First-principles data

| crystal | space group | method | hole mobility in the ab plane at 300 K [cm² V⁻¹ s⁻¹] | mobility of holes in the c direction at 300 K [cm² V⁻¹ s⁻¹] | in-plane averaged hole mobility μh (strained plane, T = 300 K) [cm² V⁻¹ s⁻¹] | hole drift mobility perpendicular to the plane of strain (T = 300 K) [cm² V⁻¹ s⁻¹] |
|---|---|---|---|---|---|---|
| Ga2AlP3 | No. 156 | PBEsol on HSE06 bands + spin-orbit coupling | 206.7 | 144.4 | 206.7 | 144.4 |